First-principles data

compound & space group & method & result \\
\hline
RbAlPH & P63mc & HSE06 & unit-cell volume (Z = 2) 174.2 Å³ \\
Ga2TeSe & R3m, No. 160 & LDA & unit cell volume (hexagonal axes, 12 atoms) 313.9 Å³; volume per atom 26.15 Å³ \\
cubic Li3Bi & Fm-3m, No. 225 & PBEsol & unit cell volume (16 atoms) 293.4 Å³ \\
TiFeGe (titanium iron germanide) & Pnma, No. 62 & r2SCAN & volume of the conventional unit cell (12 atoms) 171.5 Å³ \\